| crystal | space group | functional | remark | result |
|---|---|---|---|---|
| HfPt3Zr4N2 | Fmmm | MACE-MPA-0 (machine-learned potential) | doubtful: it relaxed to a cell whose proportions differ from the given one's by over 8% | G_H 45.46 GPa; VRH Young's modulus 124.0 GPa; Poisson's ratio from the Hill-averaged bulk and shear moduli 0.364; longitudinal wave velocity of the polycrystalline aggregate 4.277 km s⁻¹; transverse elastic wave velocity in the polycrystal 1.979 km s⁻¹; Debye temperature derived from elastic moduli 260.4 K |
| YZn3Al4 | P4/mmm | PET-MAD-S 1.6 (machine-learned potential) | - | G_H 50.08 GPa; VRH Young's modulus 126.2 GPa; single-crystal elastic constant C11 150.9 GPa; single-crystal elastic constant C12 44.62 GPa; single-crystal elastic constant C13 57.62 GPa; single-crystal elastic constant C33 169.3 GPa |
| TaTi3CN | Imm2 | PET-OMAD-S (machine-learned potential) | - | G_H 104.1 GPa; VRH Young's modulus 262.0 GPa; Poisson's ratio from the Hill-averaged bulk and shear moduli 0.259; longitudinal wave velocity of the polycrystalline aggregate 6.529 km s⁻¹; transverse elastic wave velocity in the polycrystal 3.724 km s⁻¹; Debye temperature derived from elastic moduli 525.0 K |
| Y3Co7Ni2 | R-3m | SevenNet-0 (machine-learned potential) | - | G_H 36.31 GPa; VRH Young's modulus 99.15 GPa; single-crystal elastic constant C11 173.8 GPa; single-crystal elastic constant C12 111.8 GPa; single-crystal elastic constant C13 88.22 GPa; single-crystal elastic constant C33 181.6 GPa |
| Ca2MgNAs | P4/mmm | optPBE-vdW | - | G_H 56.55 GPa; VRH Young's modulus 133.0 GPa; single-crystal elastic constant C11 145.4 GPa; single-crystal elastic constant C12 18.13 GPa; single-crystal elastic constant C13 33.53 GPa; single-crystal elastic constant C33 155.7 GPa |
| YIn2AlP4 | I4/mmm | PET-MAD-S 1.6 (machine-learned potential) | - | G_H 41.95 GPa; VRH Young's modulus 108.5 GPa; single-crystal elastic constant C11 165.7 GPa; single-crystal elastic constant C12 46.37 GPa; single-crystal elastic constant C13 45.57 GPa; single-crystal elastic constant C33 179.1 GPa |
| Ba2La2InGa3Al4 | I4mm | PET-OMat-S (machine-learned potential) | - | G_H 17.34 GPa; VRH Young's modulus 43.53 GPa; single-crystal elastic constant C11 81.34 GPa; single-crystal elastic constant C12 15.09 GPa; single-crystal elastic constant C13 22.82 GPa; single-crystal elastic constant C33 25.07 GPa |
| Sn3Si6C | Cm | PET-MAD-S 1.6 (machine-learned potential) | - | G_H 46.98 GPa; VRH Young's modulus 117.7 GPa; highest zone-center phonon frequency of the computed cell 576.7 cm-1; Poisson's ratio from the Hill-averaged bulk and shear moduli 0.253; Vickers hardness (empirical model) 7.093 GPa; longitudinal wave velocity of the polycrystalline aggregate 5.904 km s⁻¹ |